## Ba2UCoS6 (Fm-3m), neutral Co vacancy, 40-atom cell
PBEsol results
electronic DOS in a window of about ±0.4 eV centered on the Fermi energy: 0.659 states/eV per atom
spin polarization near the Fermi level: 13.44 %
net magnetic moment of the simulation cell (spin only): 0.980 Bohr magnetons
largest atomic spin magnetic moment: 0.548 Bohr magnetons

## trigonal Au₄In₃Sn₃ (P3m1)
PBEsol results
electronic DOS in a window of about ±0.4 eV centered on the Fermi energy: 0.359 states/eV per atom

## tetragonal Sc₂AsSe (P4/mmm), neutral arsenic-on-scandium antisite (next to 4 As and 2 Se), simulation box of 32 atoms
r²SCAN+SOC results
electronic DOS in a window of about ±0.4 eV centered on the Fermi energy: 0.422 states/eV per atom

## CrPt4 (P-1), -1.2% biaxial strain in the (100) plane
PBEsol results
electronic DOS in a window of about ±0.4 eV centered on the Fermi energy: 1.189 states/eV per atom
largest atomic spin magnetic moment: 2.129 Bohr magnetons
E(ε) − E(0): 5.072 meV/atom
avg. in-plane stress (+ = tension): -4.692 GPa

## cubic iron monoaluminide (FeAl) (Pm3̄m), aluminum-site palladium, 1 out of 16
PBEsol results
electronic DOS in a window of about ±0.4 eV centered on the Fermi energy: 1.190 states/eV per atom
spin polarization near the Fermi level: -50.43 %
net magnetic moment of the simulation cell (spin only): 9.993 Bohr magnetons
largest atomic spin magnetic moment: 0.753 Bohr magnetons

## tetragonal SrIr₂Si₂ (I4/mmm), neutral silicon-on-iridium antisite, simulation box of 45 atoms
PBEsol results
electronic DOS in a window of about ±0.4 eV centered on the Fermi energy: 0.343 states/eV per atom

## hexagonal MgHfPd₂ (P6₃/mmc), palladium-site copper, 1 out of 16
PBEsol results
electronic DOS in a window of about ±0.4 eV centered on the Fermi energy: 0.592 states/eV per atom

## NbIr3 (Pm-3m), Mg substituting for Ir, 2.08% Mg
r2SCAN results
electronic DOS in a window of about ±0.4 eV centered on the Fermi energy: 0.381 states/eV per atom

## tetragonal Yb₂InGe₂ (P4/mbm), indium-site cadmium, 1 out of 6
r2SCAN results
remark: doubtful: two programs disagree under PBEsol
electronic DOS in a window of about ±0.4 eV centered on the Fermi energy: 4.534 states/eV per atom

## rhombohedral Sc₃Ti₅N₈ (R3̄m), nitrogen-site oxygen (next to 3 Sc and 3 Ti), O doping level: 12.5%
MS0 results
electronic DOS in a window of about ±0.4 eV centered on the Fermi energy: 0.364 states/eV per atom

## trigonal PdCuIn₂Bi (P3m1)
HSE06 results
electronic DOS in a window of about ±0.4 eV centered on the Fermi energy: 0.314 states/eV per atom

## tetragonal RuCu₃Zn₄ (P4/mmm), neutral zinc vacancy, simulation box of 32 atoms
HSE06 results
electronic DOS in a window of about ±0.4 eV centered on the Fermi energy: 0.261 states/eV per atom

## tetragonal Fe₇Ni₉ (I4/mmm)
PBEsol results
remark: not the ground state; doubtful: it relaxed to a cell whose proportions differ from the given one's by over 8%
electronic DOS in a window of about ±0.4 eV centered on the Fermi energy: 1.405 states/eV per atom
spin polarization near the Fermi level: -16.62 %
largest atomic spin magnetic moment: 2.469 Bohr magnetons

## tetragonal ScMnGe (P4/nmm), manganese-site chromium, 1 out of 8
PBEsol results
remark: doubtful
electronic DOS in a window of about ±0.4 eV centered on the Fermi energy: 0.811 states/eV per atom
spin polarization near the Fermi level: -9.23 %
net magnetic moment of the simulation cell (spin only): 14.31 Bohr magnetons
largest atomic spin magnetic moment: 2.196 Bohr magnetons

## trigonal Ta₃TiV₂C₆ (P3m1), neutral tantalum vacancy (site 3 of 3), simulation box of 48 atoms
HSE06 results
electronic DOS in a window of about ±0.4 eV centered on the Fermi energy: 0.250 states/eV per atom

## orthorhombic Ag₃GeS₄ (Pmn2₁), uniaxially strained by +2% along [001], zero transverse strain
PBEsol results
electronic DOS in a window of about ±0.4 eV centered on the Fermi energy: 0.564 states/eV per atom
E(ε) − E(0): 2.903 meV/atom
longitudinal stress in uniaxial tension (+) or compression (−): 2.233 GPa

## Pt7Cu (Fm-3m), In substituting for Cu, 1 in 4
LDA results
electronic DOS in a window of about ±0.4 eV centered on the Fermi energy: 1.100 states/eV per atom

## MoRh6Ga (P4/mmm)
r2SCAN results
electronic DOS in a window of about ±0.4 eV centered on the Fermi energy: 0.677 states/eV per atom

## CsTlTcFCl5 (Imm2)
PBEsol results
electronic DOS in a window of about ±0.4 eV centered on the Fermi energy: 0.877 states/eV per atom

## CrGa4 (Im-3m), neutral Cr-on-Ga antisite, 25-atom cell
PBEsol results
electronic DOS in a window of about ±0.4 eV centered on the Fermi energy: 0.320 states/eV per atom
spin polarization near the Fermi level: 21.95 %
net magnetic moment of the simulation cell (spin only): 2.944 Bohr magnetons
largest atomic spin magnetic moment: 2.859 Bohr magnetons

## orthorhombic TiNb₂Al₉ (Fmmm)
HSE06 results
electronic DOS in a window of about ±0.4 eV centered on the Fermi energy: 0.225 states/eV per atom
Hill-averaged shear modulus G_H: 109.0 GPa
VRH-averaged elastic modulus E: 255.2 GPa
highest Gamma-point phonon wavenumber of the calculated cell: 385.9 1/cm
energy relative to the composition-weighted average of TiAl₃ and NbAl₃ in their I4/mmm forms: 3.288 meV/atom
polycrystalline Poisson's ratio ν (Hill average): 0.171

## tetragonal Y₂PtN₂ (I4/mmm)
HSE06 results
electronic DOS in a window of about ±0.4 eV centered on the Fermi energy: 0.046 states/eV per atom

## cubic Mo₃Rh (Pm3̄n)
r2SCAN results
electronic DOS in a window of about ±0.4 eV centered on the Fermi energy: 1.143 states/eV per atom
Hill-averaged shear modulus G_H: 105.1 GPa
VRH-averaged elastic modulus E: 280.2 GPa
c11: 509.6 GPa
c12: 165.2 GPa
c44: 74.62 GPa

## C12H12Br4CuN2 (P-1), +1.6% biaxial strain in the (100) plane
LDA results
remark: doubtful: a missing or small moment may come from starting with too little spin, or none
electronic DOS in a window of about ±0.4 eV centered on the Fermi energy: 0.098 states/eV per atom